Formula & Space group & Method & DMFT-calculated visible light transmission (VLT) through a 10 nm metal layer [%] & Theoretical paramagnetic-state gap in the dynamical mean-field theory calculation of optical properties [eV] & Conductivity spectral weight from 0 to 0.5 eV in DMFT, normalised to its band-theory value [%] & DMFT absorption coefficient at 5000 nm [per μm] & DMFT-calculated reflectivity R at λ = 5000 nm [%] & Solar-weighted absorptance of a smooth, flat surface from dynamical mean-field theory [%] \\
\hline
MnFe14Ga & Cmmm & r2SCAN+DMFT at 600 K with a fixed double counting & 18 & 0.0 & 61 & 33.6 & 86 & 31.4 \\